DFT results

When IrYCaO6 (P-31c) is calculated with r²SCAN, the cohesive energy including spin-orbit coupling is 5.37 eV per atom.